Computed values

ZrTiMoN3 (P312); SCAN; density of states N(E) averaged over approximately EF ± 0.4 eV 0.407 states/eV per atom
Cs2ZnPo2 (Ibam); r2SCAN+rVV10; enthalpy of formation -0.90 eV atom⁻¹